Computed values

crystal  space group  system  method  remark  result
TlNdTe2  R-3m  (0001)-oriented surface, top layer half a plane of Tl, then Te  r2SCAN+rVV10  4f levels left out  average surface stress (fxx + fyy)/2 (positive in tension) 0.2 N/m
CuSbF7  Imma  -  r2SCAN+U  -  mean Cu Bader volume 8.9 Å3; mean Sb Bader volume 8.2 Å3; mean F Bader volume 15.5 Å3
Ca2Co2SiC  Immm  -  r²SCAN  -  perceptual lightness L* 71; a* coordinate in CIELAB color space 2; b* -6; chroma C* 6
Sc6Ag5Sn  Immm  (001) surface, 14.4 Å film  HSE06  -  work function Φ 3.72 eV